Simulation summary

r2SCAN+rVV10 with HSE06 band edges run on Li2In2SiSe6 in Cc, Vac(Li) center, at (0, 0.1, 0), Wyckoff 4a (remark: further charges may be stable) finished: transition level above valence band (0/-1) = 0.61 eV, transition level below conduction band (0/-1) = 1.85 eV
HSE run on CaCuAs in P6_3/mmc, Ge(As) center finished: transition level above valence band (0/-1) = 0.00 eV, transition level below conduction band (0/-1) = 0.52 eV